{"formula": "YAmO4", "sg": "R-3m", "xc": "r²SCAN", "formation energy [eV/atom]": -3.19}
{"formula": "Mg2ScNbO6", "sg": "Fm-3m", "xc": "LDA", "formation energy [eV/atom]": -2.74}
{"formula": "LiCaPuF8", "sg": "C2", "xc": "r²SCAN", "formation energy [eV/atom]": -3.57}
{"formula": "BaMgTeSe", "sg": "Pm", "xc": "r²SCAN", "formation energy [eV/atom]": -1.59}
{"formula": "BaCu3AuTe2", "sg": "P21/m", "xc": "r²SCAN", "formation energy [eV/atom]": -0.56}
{"formula": "Mn6BGe2", "sg": "P-62m", "xc": "MACE-MPA-0 (machine-learned potential)", "formation energy [eV/atom]": -0.19}
{"formula": "rutile HfO2", "case": "no spin", "xc": "r²SCAN+rVV10", "formation energy [eV/atom]": -3.81, "lab value": "HfO2 (phase not stated): formation enthalpy -1113.7 kJ/mol, or -3.8476 eV/atom"}
{"formula": "Hf3V8W", "sg": "P3m1", "xc": "r²SCAN", "formation energy [eV/atom]": 0.01}
{"formula": "ordered In0.75Al0.25P0.75Sb0.25", "sg": "R3m", "xc": "SCAN", "remark": "doubtful: it includes the strain energy of another functional's geometry", "formation energy [eV/atom]": -0.28}
{"formula": "Y3O3(OH)Se", "sg": "R-3m", "xc": "optB86b-vdW", "formation energy [eV/atom]": -3.05}
{"formula": "LiBiO2(OH)2", "sg": "Pm", "xc": "r²SCAN+D4", "formation energy [eV/atom]": -1.19}
{"formula": "NixCu1−xNb2O6 (x = 0.25)", "sg": "Pbcn", "case": "substitutionally disordered alloy", "xc": "r²SCAN+U", "formation energy [eV/atom]": -2.54}
{"formula": "Y5ScZn6", "sg": "Immm", "xc": "HSE", "remark": "doubtful: it includes the strain energy of another functional's geometry", "formation energy [eV/atom]": -0.39}
{"formula": "C20H24N2", "sg": "P-1", "xc": "r²SCAN+rVV10", "formation energy [eV/atom]": -0.06}
{"formula": "HfZrPtSe6", "sg": "Cm", "xc": "LDA", "remark": "doubtful: it includes the strain energy of another functional's geometry", "formation energy [eV/atom]": -0.97}
{"formula": "Zr2MoFe3", "sg": "R-3m", "xc": "r²SCAN", "formation energy [eV/atom]": -0.12}